crystal	symmetry	method	result
cubic perovskite CsPbBr3	-	MACE-MPA-0 (machine-learned potential)	volume of the unit cell 217.4 Å³; number of formula units Z 1
RuNiGaAl	Pmmm, No. 47	DFT (r2SCAN)	unit-cell volume (Z = 1) 50.45 Å³
ZnIn2GeO6	P-6m2, No. 187	DFT (r2SCAN)	cell volume V 119.3 Å³; number of formula units Z 1
NaMg14Nb	P-6m2, No. 187	DFT-PBEsol	conventional cell volume (16 atoms) 353.6 Å³
CaYCrNbO6	Pc	DFT (r2SCAN)	cell volume 231.4 Å³; number of atoms in the cell 20; volume per atom 11.57 Å³
ScGa2In3N6	C2/m	DFT (r2SCAN)	volume of the conventional unit cell (Z = 2) 274.1 Å³; volume per atom 11.42 Å³
Sr2Rh	Fm-3m, No. 225	WC	unit-cell volume (Z = 4) 361.0 Å³
K2ZnPbO4	P2/m, No. 10	hybrid DFT (HSE06)	conventional cell volume 114.0 Å³; number of formula units Z 1; volume per atom 14.24 Å³
Lu2Zr2S7	Fd-3m, No. 227	DFT (LDA)	volume of the unit cell (Z = 8) 1917 Å³
Ca3MgGa8O16	Pm	DFT (r2SCAN)	volume of the unit cell (Z = 1) 281.7 Å³; volume per atom 10.06 Å³
LiOsPb2O6	Fm-3m, No. 225	DFT-PBE	cell volume V (40 atoms) 508.9 Å³
NiAuSb2	P-3m1, No. 164	DFT (r2SCAN)	conventional cell volume (4 atoms) 81.44 Å³